[r2SCAN+rVV10] orthorhombic lanthanum gallate: unit cell volume (20 atoms) = 234.2 Å³, volume per atom = 11.71 Å³
[PET-MAD-S 1.6 (machine-learned potential)] Mg4Al3In (space group R-3m): cell volume (hexagonal axes) = 476.3 Å³, number of formula units Z = 3
[r2SCAN+rVV10] HgPt2I6 (space group #15): volume of the unit cell = 1328 Å³, number of formula units Z = 4, volume per atom = 36.89 Å³
[PET-MAD-S 1.6 (machine-learned potential)] In8N7As (space group Cm): cell volume V (32 atoms) = 538.2 Å³, volume per atom = 16.82 Å³
[r2SCAN meta-GGA] MgTi4Co5 (space group #166): conventional cell volume (hexagonal axes) = 398.1 Å³, number of atoms in the cell = 30
[GGA-PBE] YLaSi2O7 (space group C2): cell volume V (22 atoms) = 308.9 Å³
[r2SCAN+D3] Lu5Ge3 (space group #193): unit cell volume (Z = 2) = 358.4 Å³, volume per atom = 22.40 Å³
[r2SCAN meta-GGA] YScIn2N4 (space group #119): unit cell volume = 207.0 Å³, number of atoms in the cell = 16, volume per atom = 12.94 Å³
[GGA-PBE] BaPb2NiO6 (space group P-31m): unit cell volume (10 atoms) = 176.6 Å³
[rVV10] B2Se2ClF (space group #38): cell volume = 547.3 Å³, number of formula units Z = 4
[r2SCAN+rVV10] OsTcCl6 (space group #162): cell volume (Z = 1) = 185.4 Å³, volume per atom = 23.18 Å³
[r2SCAN meta-GGA] perovskite KCuF3 (space group I4/mcm): cell volume (20 atoms) = 265.4 Å³, volume per atom = 13.27 Å³